First-principles data

| crystal | symmetry | theory | remark | result |
|---|---|---|---|---|
| B5N2P2As | Cm, monoclinic | SevenNet-l3i5 (machine-learned potential) | doubtful: it relaxed to a cell whose proportions differ from the given one's by over 8% | cell volume V (Z = 2) 184.5 Å³ |
| KSbO2S | P4mm, tetragonal | DFT-PBE | - | cell volume V 98.55 Å³; number of formula units Z 1 |
| GaAlSb2 | R3m | DFT-PBEsol | - | cell volume V (hexagonal axes) 347.8 Å³; number of atoms in the cell 12; volume per atom 28.98 Å³ |
| Mg3Pb4S7 | R-3m | DFT-r2SCAN | - | cell volume V (hexagonal axes) 949.9 Å³; number of atoms in the cell 42; volume per atom 22.62 Å³ |
| Au4AgMg2 | I4/mmm, tetragonal | DFT-r2SCAN | - | cell volume V 262.8 Å³; number of formula units Z 2; volume per atom 18.77 Å³ |
| SrNd2Se4 | I-42d | r2SCAN+rVV10 | - | cell volume V 729.1 Å³; number of formula units Z 4; volume per atom 26.04 Å³ |
| PdCuAgCo | P3m1, trigonal | MACE-MPA-0 (machine-learned potential) | - | cell volume V 191.0 Å³; number of formula units Z 3 |
| Hf2MnRh | P4/mmm | SevenNet-l3i5 (machine-learned potential) | - | cell volume V (Z = 1) 67.83 Å³ |
| SnSiO4 | I41md, tetragonal | MACE-MPA-0 (machine-learned potential) | - | cell volume V 247.6 Å³; number of atoms in the cell 24 |
| NiY3Ge2 | Pnma, orthorhombic | r2SCAN+rVV10 | - | cell volume V 530.2 Å³; number of formula units Z 4; volume per atom 22.09 Å³ |
| ErLiS2 | R-3m, rhombohedral | PET-OMat-S (machine-learned potential) | - | cell volume V (hexagonal axes) 240.1 Å³; number of atoms in the cell 12 |
| Ti2CN | P3m1, trigonal | PET-OMat-S (machine-learned potential) | - | cell volume V (Z = 3) 118.9 Å³; volume per atom 9.911 Å³ |
| Br3F | Cmc21, orthorhombic | rev-vdW-DF2 | - | cell volume V 434.1 Å³; number of formula units Z 4; volume per atom 27.13 Å³ |
| Ca2BiTaO6 | I4/m | CHGNet 0.3.0 (machine-learned potential) | - | cell volume V (20 atoms) 288.9 Å³; volume per atom 14.45 Å³ |
| LaPdBi | P4/nmm | r2SCAN+rVV10 | - | cell volume V 160.8 Å³; number of atoms in the cell 6 |
| Co5Pt4Fe2Mn | Pmmm, orthorhombic | DFT-PBEsol | - | cell volume V (12 atoms) 148.5 Å³; volume per atom 12.37 Å³ |